{"formula": "rhombohedral Pt3Au2", "sg": "No. 166", "xc": "GGA-PBEsol", "ΔE_f [eV atom⁻¹]": 0.0}